Simulation summary

Calculations on ScTaIr2 [P42/mmc] with PBE yield a unit cell volume of 264.8 Å³, a number of atoms in the cell of 16 and a volume per atom of 16.55 Å³.
Calculations on TaWS4 [P2/m] with PBE+D3(BJ) yield a unit cell volume (Z = 1) of 106.6 Å³.
With SevenNet-l3i5+D3(BJ) (machine-learned potential), we obtain for AsPO2F6 [P-1] a unit cell volume (20 atoms) of 270.5 Å³.
Calculations on SrLaMg6 [Amm2] with r²SCAN yield a unit cell volume of 460.2 Å³ and a number of formula units Z of 2.
Calculations on Cd3InGaSnO8 [Cm] with MACE-MPA-0 (machine-learned potential) yield a unit cell volume (Z = 2) of 394.2 Å³.
Calculations on AlNbTe2 [P-3m1] with PBEsol yield a unit cell volume of 91.44 Å³ and a number of formula units Z of 1.
Calculations on bismuth antimonide [R3m] with PBE+D3+SOC yield a unit cell volume (hexagonal axes, Z = 3) of 202.3 Å³.
With r²SCANh, we obtain for half-Heusler ZrNiSn [F-43m] a unit cell volume (12 atoms) of 226.8 Å³ and a volume per atom of 18.90 Å³.
Calculations on LiMn14S14I [I-4] with HSE06 yield a unit cell volume (60 atoms) of 1361 Å³ and a volume per atom of 22.68 Å³.
With PBE, we obtain for L12 MnPd3 [Pm-3m] a unit cell volume of 60.29 Å³ and a number of atoms in the cell of 4.
With r²SCAN, we obtain for K4MgGa5 [Imm2] a unit cell volume (20 atoms) of 580.2 Å³ and a volume per atom of 29.01 Å³.
Calculations on Co2As2O5 [P-1] with r²SCAN+U yield a unit cell volume of 484.9 Å³ and a number of atoms in the cell of 36.
Calculations on SiGe3 [P63mc] with PET-MAD-S 1.6 (machine-learned potential) yield a unit cell volume of 177.1 Å³ and a number of formula units Z of 2.
Calculations on Pt3CuNiAl3 [I4mm] with PBEsol yield a unit cell volume (32 atoms) of 442.1 Å³ and a volume per atom of 13.82 Å³.
With PBEsol, we obtain for Gd2Co2Si5Ge [Amm2] a unit cell volume of 312.9 Å³, a number of formula units Z of 2 and a volume per atom of 15.65 Å³.
With PBEsol, we obtain for Tl3CaCdTa3O14 [C2/c] a unit cell volume (88 atoms) of 1156 Å³.
With r²SCAN, we obtain for La2YFe4Rh2Si6 [I4/mmm] a unit cell volume (Z = 2) of 504.0 Å³.
With r²SCAN+U+rVV10, we obtain for Ni2Mo3O11 [P-1] a unit cell volume (Z = 2) of 389.1 Å³.
With optB88-vdW, we obtain for IrCuIn2 [P4/mmm] a unit cell volume (4 atoms) of 69.54 Å³.
Calculations on TlAgHfTe3 [Cmcm] with r²SCAN yield a unit cell volume of 715.4 Å³ and a number of formula units Z of 4.
Calculations on V4InAl [P4/mmm] with r²SCAN yield a unit cell volume (6 atoms) of 91.50 Å³ and a volume per atom of 15.25 Å³.
Calculations on Co2PdPtNi8 [C2/m] with HSE06 (remark: doubtful) yield a unit cell volume (24 atoms) of 291.5 Å³.
With PBEsol, we obtain for Hf2Mo [I4/mmm] a unit cell volume (6 atoms) of 114.7 Å³.
With r²SCAN+D3(BJ), we obtain for SrAu2Zn2 [I4/mmm] a unit cell volume of 208.7 Å³ and a number of formula units Z of 2.